Simulation summary

| Compound | Space group | Functional | Calculated HISS band gap [eV] | Calculated HISS minimum direct gap minus fundamental gap [eV] |
|---|---|---|---|---|
| Mg2SnSiP4 | I-4 | HISS | 2.61 | 0.00 |